Within r2SCAN+U, Co2(OH)3Br (cobalt hydroxybromide) in C2/m, No. 12 (remark: without LO-TO splitting) is found to have a highest optical phonon frequency at Γ of 3698 1/cm.
ordered SrZn2Al0.5In0.5Si in C2, No. 5 was studied in r2SCAN (remark: without LO-TO splitting), where its highest optical phonon frequency at Γ equals 329 1/cm.
Within r2SCAN+rVV10, InSnTe in R-3m (remark: without LO-TO splitting) is found to have a highest optical phonon frequency at Γ of 203 1/cm.
Within PBEsol, CuZn3Ga in Cmcm, No. 63 (remark: without LO-TO splitting) is found to have a highest optical phonon frequency at Γ of 223 1/cm.
Li2Mg2TlGaO6 in C2, No. 5 ((001) in-plane biaxial strain of -0.75%) was studied in r2SCAN (remark: without LO-TO splitting), where its highest optical phonon frequency at Γ equals 607 1/cm.
Sc2B in R-3m (on the lattice of Y2B) was studied in PET-OMat-S (machine-learned potential) (remark: doubtful: it relaxed to a cell whose proportions differ from the given one's by over 8%; without LO-TO splitting), where its highest optical phonon frequency at Γ equals 384 1/cm.
Sc2GeTe in R-3m, No. 166 was studied in PET-OMat-S (machine-learned potential) (remark: without LO-TO splitting), where its highest optical phonon frequency at Γ equals 243 1/cm.
Within r2SCAN+D3(BJ), C4H16Cl4FeN2 in P21/c, No. 14 (under an applied pressure of 2 GPa) (remark: without LO-TO splitting) is found to have a highest optical phonon frequency at Γ of 3345 1/cm.
Within r2SCAN, Rb4NaHg3F12 in Im-3m, No. 229 (remark: has imaginary modes; without LO-TO splitting) is found to have a highest optical phonon frequency at Γ of 426 1/cm.
Within vdW-DF2, SrAg5 in P6/mmm, No. 191 (at the lattice parameters of SrMg5) (remark: without LO-TO splitting) is found to have a highest optical phonon frequency at Γ of 109 1/cm.
In2B4PSb5 in Cm, No. 8 was studied in PET-OMat-S (machine-learned potential) (remark: without LO-TO splitting), where its highest optical phonon frequency at Γ equals 635 1/cm.
CaRuO4 in I41/a, No. 88 was studied in HSE06 (remark: without LO-TO splitting), where its highest optical phonon frequency at Γ equals 874 1/cm.